DFT results

[r2SCAN+rVV10] CuF2·2H2O [C2/m]: valence-band hole effective mass at an angle of 5° to c = 6.7 m_e
[r2SCAN meta-GGA] cation-ordered orthorhombic ZnTiN2: hole effective mass along c = 0.72 m_e, effective mass of holes in the b direction = 3.3 m_e, mh* along a = 9.1 m_e